DFT results

formula; space group; case; functional; result
NaNdS2 (10-14); R-3m, no. 166; outermost layer NaNdS2, subsurface NaNdS2; r2SCAN; "outward relaxation of surface S atoms relative to the slab center 0.00 Å; outward relaxation of surface Na atoms relative to the slab center -0.04 Å; outward relaxation of surface Nd atoms relative to the slab center -0.14 Å"
Na4Ge2Se5 (001); P-1, no. 2; outermost layer a half layer of Na, subsurface Se; r2SCAN+rVV10; outward relaxation of surface Na atoms relative to the slab center -0.23 Å
Ti5MoC6; C2/m; (010) surface, ending in Ti2C2 over TiMoC2; r2SCAN; "outward relaxation of surface Ti atoms relative to the slab center -0.17 Å; outward relaxation of surface C atoms relative to the slab center -0.04 Å"
HoRu2SiC; Cmcm; (112) surface, ending in Ru over Si; r2SCAN; outward relaxation of surface Ru atoms relative to the slab center -0.10 Å
caesium chromate (101); Pnma, no. 62; outermost layer O, subsurface O; r2SCAN; outward relaxation of surface O atoms relative to the slab center -0.26 Å
Y2SiSe (100); I4_1/amd, no. 141; outermost layer Y2SiSe, subsurface Y2SiSe; r2SCAN; "outward relaxation of surface Y atoms relative to the slab center -0.12 Å; outward relaxation of surface Si atoms relative to the slab center 0.04 Å; outward relaxation of surface Se atoms relative to the slab center 0.13 Å"
CrWF6 (01-12); R-3, no. 148; outermost layer F, subsurface 2 F; r2SCAN+U; outward relaxation of surface F atoms relative to the slab center -0.16 Å
NiPt2Ag (10-11); R-3m, no. 166; outermost layer a half layer of Ni, subsurface Pt; r2SCAN; outward relaxation of surface Ni atoms relative to the slab center -0.61 Å
MnCoRhGa (110); F-43m, no. 216; outermost layer MnCoRhGa, subsurface MnCoRhGa; r2SCAN; "outward relaxation of surface Ga atoms relative to the slab center 0.04 Å; outward relaxation of surface Rh atoms relative to the slab center -0.09 Å; outward relaxation of surface Mn atoms relative to the slab center 0.07 Å; outward relaxation of surface Co atoms relative to the slab center -0.10 Å"
LaCuTeSe (11-1); P2_1/c, no. 14; outermost layer Te, subsurface Cu; r2SCAN+rVV10; outward relaxation of surface Te atoms relative to the slab center 0.08 Å
WGe2; Pnma; (001) surface, ending in Ge over Ge; r2SCAN; outward relaxation of surface Ge atoms relative to the slab center -0.88 Å
ZnGaON (010); Pmc2_1, no. 26; outermost layer O, subsurface Ga; r2SCAN; outward relaxation of surface O atoms relative to the slab center -0.09 Å
MgMo3S4 (100); P-1, no. 2; outermost layer Mg, subsurface S; r2SCAN; outward relaxation of surface Mg atoms relative to the slab center -1.63 Å
ordered Zr1.5Ti0.5Bi (011); Immm, no. 71; outermost layer a half layer of Ti, subsurface Bi; r2SCAN; outward relaxation of surface Ti atoms relative to the slab center -0.54 Å
La11V4O26 (11-2); P-1, no. 2; outermost layer O (out of 6 O), subsurface 5 O (out of 6 O) and 2 O; r2SCAN; outward relaxation of surface O atoms relative to the slab center -0.46 Å
YMg2 Laves phase (10-11); -; outermost layer a half layer of Mg, subsurface 2 Mg; r2SCAN; outward relaxation of surface Mg atoms relative to the slab center -0.30 Å